r²SCAN+rVV10 gives Ge3Se4 [P21/m] a unit cell volume of 352.9 Å³ and a number of formula units Z of 2. DFT-r2SCAN gives MgBe2Ti4N6 [P3m1, No. 156] a unit cell volume (13 atoms) of 115.6 Å³. r²SCAN+rVV10 gives Pb2Zr2N3F3 [Pmmm] a unit cell volume of 149.1 Å³ and a number of formula units Z of 1. DFT-PBE gives CdAg2Sn [Fm-3m, No. 225] a unit cell volume of 339.8 Å³ and a number of atoms in the cell of 16. r²SCAN+rVV10 gives Lu8O8H3F5 [R3m, No. 160] a unit cell volume (hexagonal axes) of 868.1 Å³ and a number of formula units Z of 3. DFT-PBE gives Ni4AgCuSn2 [R-3m] a unit cell volume (hexagonal axes) of 340.0 Å³ and a number of formula units Z of 3. DFT-r2SCAN gives MgIn2GeN4 [Pc, No. 7] a unit cell volume of 216.6 Å³, a number of formula units Z of 2 and a volume per atom of 13.54 Å³. DFT-r2SCAN predicts that Pd2AsTe [P-6m2, No. 187] has a unit cell volume (4 atoms) of 78.60 Å³. DFT-PBEsol gives Ga3Al2PSb4 [Imm2, No. 44] a unit cell volume (20 atoms) of 539.5 Å³. DFT-r2SCAN gives Mo3InC2 [P63/mmc] a unit cell volume of 158.8 Å³, a number of formula units Z of 2 and a volume per atom of 13.23 Å³. SevenNet-l3i5 (machine-learned potential) gives Cr5Te3S5 [Cm] a unit cell volume of 511.8 Å³ and a number of formula units Z of 2. DFT-r2SCAN gives Ti7Ru9Sn4 [I-4, No. 82] a unit cell volume of 614.4 Å³, a number of atoms in the cell of 40 and a volume per atom of 15.36 Å³.